Calculated properties

Task: estimate the PBEsol result for Na₂PtP (Cmcm).
Answer: magnetic moment 0.00 μB per formula unit

Task: estimate the r2SCAN result for SrCd2 (Imma).
Answer: net moment per formula unit 0.00 μB

Q: What does r2SCAN give for TiMoC₂ (R-3m)?
A: The total spin moment is 0.00 μB per formula unit.

Q: What does r2SCAN give for PbTcO₃ (Imma)?
A: The net magnetic moment per formula unit is 0.00 μB.

Q: What does r²SCAN+rVV10 give for Pd₂ICl₃ (P1)?
A: The total magnetic moment is 0.00 μB/formula unit.

Q: What does r2SCAN give for PbCdF4 (I41/amd)?
A: The net magnetic moment per formula unit is 0.00 μB.

Q: What does HSE06 give for BaCo₂Si (P6₃/mmc) (remark: another spin order may be lower)?
A: The net moment per formula unit is 3.81 μB.

Q: What does r2SCAN give for Cu₂ZrAl (P4/mmm) (remark: the magnetic order is undecided)?
A: The total magnetic moment is 0.00 μB per formula unit.

Task: estimate the PBEsol result for Mn₂VNbO₆ (R3) (remark: not the ground state; doubtful).
Answer: total spin moment 9.91 μB/formula unit

Q: What does r2SCAN give for Cs₂RuH₆Te (Imm2)?
A: The net magnetic moment is 0.00 μB per formula unit.

Task: estimate the HSE06 result for Mn₂CoMg (F-43m) (remark: not the ground state).
Answer: magnetic moment per formula unit 9.25 μB

Task: estimate the r²SCAN+rVV10 result for KCuSc₂Te₄ (P2/m).
Answer: magnetic moment 0.00 μB per formula unit

Q: What does r²SCAN+rVV10 give for AuCrTe2 (R-3m) (remark: other calculations of this phase find no net moment)?
A: The net moment per formula unit is 3.00 μB.

Task: estimate the r2SCAN result for HoFe5Al7 (Imm2) (remark: 4f moments left out).
Answer: total spin moment per formula unit 10.47 μB

Task: estimate the vdW-DF-cx result for AuTeI (P2₁/c).
Answer: net magnetic moment 0.00 μB/formula unit

Task: estimate the r2SCAN result for TiTa₄C₅ (I4/m).
Answer: total magnetic moment 0.00 μB/formula unit